MnWO4 (P2/c) by r2SCAN+D3 (remark: D3 may have made this false; with HSE06's ε∞) => top Γ-point phonon frequency ν_max with the long-range dipole-dipole (LO-TO) correction 881 cm-1
rock-salt silver monofluoride (Fm-3m, #225) by DFT (PBE) (remark: the same as without the splitting, since it is a metal in PBE) => top Γ-point phonon frequency ν_max with the long-range dipole-dipole (LO-TO) correction 159 cm-1; vs measured: zone-centre LO phonon 9.6 THz (NaCl structure)